Calculated properties

[r2SCAN meta-GGA] rhombohedral Y3N2 in R-3m, face: (0 1 5), rich: N: surface formation energy of the most stable termination of the (015) facet at the upper limit of the nitrogen chemical potential = 1.05 J/m², (015) work function (most stable termination, N-rich limit) = 2.56 eV